First-principles data

We ran r2SCAN on tetragonal Rh1 Sc1 Zn2 (space group I4/mmm) and found that its colour CIELAB (L*) is 77, its colour CIELAB (a*) is -3, its colour CIELAB (b*) is -5 and its colour CIELAB (C*) is 6.
When a dilute Al solute in Hf5C4N (space group Immm) is calculated with r2SCAN (remark: it replaces Hf; with a chemical potential of -2.23 eV for the replaced atom), the heat of solution from its element is 0.97 eV.
When Cl on O's site in SrAs2O6 (space group P-31m) (in the growth that favours it most) is calculated with r2SCAN with HSE06 band edges (remark: further charges may be stable), the formation energy with Fermi level at valence band top (charge +1) is -0.90 eV, the formation energy with Fermi level at valence band top (charge 0) is 3.47 eV and the formation energy with Fermi level at valence band top (charge -1) is 7.86 eV.
We ran r2SCAN on tetragonal Ge2 O4 Sn1 (space group P4$_{2}$/mbc) (temperature: 300 K) and found that its cubic forces at classical thermal displacements percent of harmonic is 16, its four phonon percent of heat carrying phonons scattering is 5 and its tunnelling percent of conductivity is 4.
When orthorhombic Ga2 Ir1 Zn1 (space group Cmcm) is calculated with r2SCAN, the mean interband ε2 from 800 to 2500 nm is 21.
We ran r2SCAN on Ti4AuAlN2 (space group P-6m2) and found that its shear modulus is 106 GPa, its Young's modulus is 266 GPa, its Poisson ratio is 0.25, its density is 6.98 g/cm³, its hydrostatic bulk modulus is 177 GPa and its universal anisotropy index is 0.04.
When triclinic Co3 Ge3 Ni1 Si1 Ti2 (space group P1) (+1% axial strain in the [100] direction) is calculated with HSE06, the volume is 13.3 Å³/atom.
We ran MACE-MPA-0 (machine-learned potential) on orthorhombic C2 Ta1 W1 (space group Pmm2) and found that its energy of formation is -0.22 eV/atom.
When Au2GaAlO4 (space group P-3m1) is calculated with r2SCAN, the energy of formation is -1.70 eV/atom.
When La2PtGa8 (space group P4/mmm) is calculated with r2SCAN, the bulk modulus is 76 GPa.
We ran r2SCAN on SrPt3Ge (space group I4mm) and found that its nearest neighbours (Pt–Ge) is 2.36 Å and its nearest neighbours (Sr–Pt) is 3.08 Å.
When Zr3Ta5N8 (space group Amm2) is calculated with MACE-MPA-0 (machine-learned potential), the volume is 11.2 Å³/atom.
When orthorhombic Au1 Ca1 Se3 Y1 (space group Cmcm) is calculated with r2SCAN shifted to the HSE06 gap, the calculated onset above band gap is 0.18 eV, the onset of direct absorption at 10 per μm is 3.02 eV, the direct absorption at 589 nm is 1.1 per μm and the efficiency of an ideal solar cell 0.5 μm thick by direct absorption is 20.5 %.
We ran r2SCAN+rVV10 on I-42d ZnSiAs2(100) on F-43m ZnSe(100), fit 2 and found that its work of separation is 2.32 J/m² and its shortest distance across is 2.38 Å.
We ran r2SCAN+rVV10 shifted to the HSE06 gap on cubic K3 Sb1 Te4 (space group I-43m) and found that its direct absorption at 589 nm is 4.0 per μm and its efficiency of an ideal solar cell 0.5 μm thick by direct absorption is 16.2 %.
We ran r2SCAN on Zr4PdZn3 (space group P4/mmm) and found that its volume is 18.4 Å³/atom.